Computed values

We ran r²SCAN on Sc8CSe4S3 (R-3m) and found that its elastic stiffness C11 is 185 GPa, its elastic stiffness C12 is 48.6 GPa, its elastic stiffness C13 is 62.3 GPa, its elastic stiffness C33 is 178 GPa, its elastic stiffness C44 is 75.4 GPa and its elastic stiffness C14 is -17.3 GPa.